Computed values

According to PBEsol, HfIrCu [Cmcm] (-2.25% biaxial strain in the (010) plane) (remark: without LO-TO splitting) has a highest Γ-point phonon frequency of 269 1/cm.
According to r²SCAN+rVV10, Ga3Bi5Cl12 [R-3c, No. 167] (remark: without LO-TO splitting) has a highest Γ-point phonon frequency of 383 1/cm.
According to r2SCAN, Ga2SbP [I-42d, No. 122] (remark: without LO-TO splitting) has a highest Γ-point phonon frequency of 356 1/cm.
According to r2SCAN, Hf2Ge [I4/mcm, No. 140] (under uniaxial strain of +1% in the [110] direction) (remark: without LO-TO splitting) has a highest Γ-point phonon frequency of 250 1/cm.
At the r²SCAN+U level, Ba2FeB2O6 [P-1, No. 2] (remark: without LO-TO splitting) shows a highest Γ-point phonon frequency of 1234 1/cm.
At the r2SCAN level, Sc2InIrO8 [Cmmm] (remark: without LO-TO splitting) shows a highest Γ-point phonon frequency of 782 1/cm.
According to r2SCAN, calcium sulfite hemihydrate (Ca2(SO3)2·H2O) (remark: without LO-TO splitting) has a highest Γ-point phonon frequency of 3425 1/cm.
According to PBEsol, In4Al3As2Bi5 [R3m, No. 160] (cell parameters taken from In4Al3As2Sb5) (remark: without LO-TO splitting) has a highest Γ-point phonon frequency of 354 1/cm.
According to r²SCAN+rVV10, SrK3Rb3I8 [R-3m, No. 166] (remark: without LO-TO splitting) has a highest Γ-point phonon frequency of 132 1/cm.
According to PET-OMat-S (machine-learned potential), NiZn5O6 [C2/m, No. 12] (remark: without LO-TO splitting) has a highest Γ-point phonon frequency of 487 1/cm.
At the PET-OMat-S (machine-learned potential) level, PbAg2STe2 [Cmc21, No. 36] (remark: without LO-TO splitting) shows a highest Γ-point phonon frequency of 214 1/cm.
At the r2SCAN level, Ga2InNAs2 [Imm2, No. 44] (shear strain of +1.12% between the [100] and [001] directions) (remark: without LO-TO splitting) shows a highest Γ-point phonon frequency of 444 1/cm.
At the MACE-MPA-0 (machine-learned potential) level, ZrFe2Cu6S8 [P-4m2, No. 115] (remark: not the ground state; without LO-TO splitting) shows a highest Γ-point phonon frequency of 358 1/cm.
At the PBEsol level, ZnAg2Cu2 [I4/mmm, No. 139] (cell parameters taken from Pd2Ag2Zn) (remark: without LO-TO splitting) shows a highest Γ-point phonon frequency of 181 1/cm.
At the PBEsol level, HgNa2Rb2P2 [R-3m, No. 166] (remark: without LO-TO splitting) shows a highest Γ-point phonon frequency of 339 1/cm.
According to r2SCAN, ThNCl (thorium nitride chloride) [P4/nmm, No. 129] (remark: without LO-TO splitting) has a highest Γ-point phonon frequency of 572 1/cm.